Computed values

Al2InP2Sb (Cm, no. 8), [100] axis strained uniaxially by -1.2% by r2SCAN meta-GGA → computed E_gap 1.4 eV